Simulation summary

formula & space group & method & result \\
\hline
film of orthorhombic Ag$_{3}$Sn(100) on cubic ScAl$_{3}$(111) & - & r2SCAN+rVV10 & W$_{sep}$ 2.04 J/m^2; closest atomic contact across the interface 2.73 Å; contact potential difference Φ(Ag$_{3}$Sn) − Φ(ScAl$_{3}$) 0.13 eV \\
NaMgP & P4/nmm & r²SCAN & energy above the ground-state hull 5 meV per atom; E$_{coh}$ 2.82 eV atom⁻¹; calculated density 2.04 g/cc \\